Calculated properties

## intermetallic Y₂Pd₃Al₅ [Ibam]
r²SCAN results
C44: 39.7 GPa
C55: 38.2 GPa
C66: 52.5 GPa

## intermetallic BaCdBi₂ [I4/mmm]
r²SCAN+rVV10 results
C11: 81.9 GPa
C12: 24.0 GPa
C13: 22.2 GPa
C33: 43.5 GPa
C44: 22.0 GPa
C66: 32.5 GPa